{"compound": "InAl4N5", "space_group": "R3m", "method": "PET-OMat-S (machine-learned potential)", "unit cell volume (hexagonal axes) [Å³]": 349.6, "number of atoms in the cell": 30}